{"formula": "monoclinic Rb2Pr2USe6", "sg": "C2/m", "xc": "r²SCAN+rVV10", "net magnetisation without the 4f contribution [μB per formula unit]": 0.00}
{"formula": "hexagonal Pr2Co12P7", "sg": "P-6", "xc": "r2SCAN", "net magnetisation without the 4f contribution [μB per formula unit]": 9.42, "magnetization μ₀M without 4f moments [T]": 0.42, "degree of spin polarisation at the Fermi energy in per cent (4f moments omitted)": 75}
{"formula": "monoclinic Rb2PmPuTe4", "sg": "P2/m", "xc": "r²SCAN+rVV10", "net magnetisation without the 4f contribution [μB per formula unit]": 0.00}
{"formula": "tetragonal TbCoSi", "sg": "P4/nmm", "xc": "r2SCAN", "net magnetisation without the 4f contribution [μB per formula unit]": 0.00}
{"formula": "orthorhombic Ho5PdSb2", "sg": "Pnma", "xc": "r²SCAN+rVV10", "net magnetisation without the 4f contribution [μB per formula unit]": 0.91, "magnetization μ₀M without 4f moments [T]": 0.051, "degree of spin polarisation at the Fermi energy in per cent (4f moments omitted)": 6}
{"formula": "6H-perovskite Ba3SmIr2O9", "xc": "r2SCAN", "net magnetisation without the 4f contribution [μB per formula unit]": 0.96, "magnetization μ₀M without 4f moments [T]": 0.050, "degree of spin polarisation at the Fermi energy in per cent (4f moments omitted)": -59}